Simulation summary

- MoSnW (space group I4/mmm): r²SCAN formation energy 0.04 eV per atom
- Ga6InP4Sb3 (space group Cm): r²SCAN density 4.981 g/cm³, mean distance to the nearest neighbour 2.437 Å, lattice constant a 13.66 Å, lattice constant b 4.091 Å, lattice constant c 12.25 Å, β of the conventional cell 95.51 °
- Nb5Te4 (space group I4/m), P substituting for Te, 1 in 12: r²SCAN-L (remark: doubtful: it includes the strain energy of another functional's geometry) substitution energy -0.90 eV
- Ga3RuY2 (space group P6_3/mmc): r²SCAN field gradient Vzz (Y) 6.38 ×10²¹ V/m², field gradient's asymmetry (Y) 0.00, field gradient Vzz (Ru) 2.82 ×10²¹ V/m², field gradient's asymmetry (Ru) 0.00, quadrupole coupling size (Ru) 31.3 MHz, highest NQR line (Ru) 9.40 MHz
- C22H26CdN8O6 (space group P-1): r²SCAN+rVV10 energy above hull 274 meV/atom, cohesive energy 4.73 eV/atom, density 1.79 g/cm³
- Al7InN8 (space group Cm): r²SCAN shifted to the HSE06 gap refractive index at 589 nm (along b) 2.09, refractive index at 589 nm (nearly perpendicular to the ab plane) 2.09, refractive index at 589 nm (at 4° from a) 2.13
- BaSb2Si (space group I-42d): HSE06+D3 formation energy -0.51 eV per atom
- Ag2BaGeS2Se2 (space group C2): r²SCAN+rVV10 vibrational free energy (50 K) 26 meV/atom, vibrational free energy (100 K) 19 meV/atom, vibrational free energy (200 K) -7 meV/atom, vibrational free energy (298 K) -44 meV/atom, vibrational free energy (600 K) -201 meV/atom, vibrational free energy (1000 K) -468 meV/atom
- MgTe2Zn (space group Cm): r²SCAN (remark: signs depend on the cell's orientation) second-harmonic coefficient (d31) -17.4 pm/V, second-harmonic coefficient (d11) -14.3 pm/V, second-harmonic coefficient (d12) 11.6 pm/V, second-harmonic coefficient (d33) 7.56 pm/V, second-harmonic coefficient (d32) 4.71 pm/V, second-harmonic coefficient (d13) -2.13 pm/V
- antimony replacing silicon at the interface of C54 TiSi2(111) on Si(001), incorporated dose: 0.56x10^14 at/cm2: r²SCAN (remark: an idealized interface; this method failed its lab check) shift of the electron barrier (doped less clean) 0.00 eV
- CaCuAl (space group P-62m): r²SCAN resistivity times mean free path along worst axis 14.0 ×10⁻¹⁶ Ω m²
- AsSSi (space group P-1), electrons in the conduction band: HSE06 with spin–orbit coupling Seebeck coefficient at 600 K (doping 1e+18 per cm³) -607 μV/K, Seebeck coefficient at 600 K (doping 1e+19 per cm³) -409 μV/K, Seebeck coefficient at 600 K (doping 1e+20 per cm³) -218 μV/K, Seebeck coefficient at 600 K (doping 1e+21 per cm³) -77 μV/K